Calculated properties

Q: What does DFT-HSE06 give for orthorhombic Cd4SSe3 (#38)?
A: The calculated largest eigenvalue gap in the neighborhood of the Fermi level is 1.555 eV and the calculated ε(lowest unoccupied) − ε(highest occupied) is 1.555 eV.

Q: What does r²SCAN with HSE06 band edges give for neodymium on the calcium site in trigonal calcium magnesium nitride (#164) (Δμ at the growth limit of lowest defect ΔHf) (remark: further charges may be stable)?
A: The formation energy (charge +1, Fermi level at VBM) is -1.47 eV and the formation energy (charge -1, Fermi level at VBM) is 5.07 eV.

Q: What does r²SCAN+rVV10 give for Fm-3m Al(111) on P4/nmm Ta2Se(001)?
A: The W_sep is 0.578 J/m^2, the minimum atom–atom distance between film and substrate is 2.90 Å and the Φ(Al) − Φ(Ta2Se) is 0.351 eV.

Task: estimate the r²SCAN+rVV10 result for Y3Te2Se2 (C2/m).
Answer: 400–700 nm absorption cross section per volume of a sphere in water in the small-particle limit 6.2 μm²/μm³ and 700–1350 nm absorption cross section per volume of a sphere in water in the small-particle limit 14 μm²/μm³

Task: estimate the DFT-r2SCAN result for MnIn2Cr2S6 (C2/m).
Answer: elastic stiffness C11 123 GPa, elastic stiffness C12 39.6 GPa, elastic stiffness C13 53.5 GPa, elastic stiffness C22 115 GPa, elastic stiffness C23 45.1 GPa and elastic stiffness C33 108 GPa

Q: What does r²SCAN+rVV10 give for a monoclinic CuAl(001)/hexagonal Ru(0001) junction, fit 4?
A: The W_sep is 3.86 J/m^2, the minimum atom–atom distance between film and substrate is 2.40 Å and the Φ(CuAl) − Φ(Ru) is -1.14 eV.

Q: What does DFT-r2SCAN give for rhombohedral In3Al2F9 (#167)?
A: The ⟨q_Bader⟩(In) is 0.95 e, the ⟨q_Bader⟩(Al) is 2.63 e and the ⟨q_Bader⟩(F) is -0.90 e.

Q: What does DFT-HSE06 give for a missing tungsten atom in trigonal tungsten sulfoselenide (#164)?
A: The acceptor level (0/-) above Ev is 0.46 eV, the acceptor level (0/-) below Ec is 0.93 eV, the double acceptor level (-/2-) above Ev is 1.02 eV and the double acceptor level (-/2-) below Ec is 0.37 eV.

Q: What does DFT-r2SCAN give for fergusonite yttrium niobate?
A: The conduction-band density-of-states effective mass is 3.6 m₀, the NC (300 K) is 1.7e+20 cm⁻³, the energy of the next conduction band above the lowest one is 0.00 eV, the hole effective mass mh* is 2.3 m₀, the m*_DOS,h is 2.7 m₀ and the effective valence band density of states (300 K) is 1.1e+20 cm⁻³.

Task: estimate the HSE06 + spin-orbit coupling result for Ag2MgSnS4 (P-42m).
Answer: equilibrium electron-hole pair density of the undoped crystal at 900 K 3.8e+15 cm⁻³

Task: estimate the DFT-r2SCAN result for tetragonal La5Ag3 (#123).
Answer: ΔHf -0.20 eV atom⁻¹

Task: estimate the DFT-HSE06 result for oxygen on the phosphorus site in cubic GaAl3P4 (#215).
Answer: donor level (+/0) above Ev 1.69 eV, donor level (+/0) below Ec 0.62 eV, acceptor level (0/-) above Ev 1.84 eV and acceptor level (0/-) below Ec 0.47 eV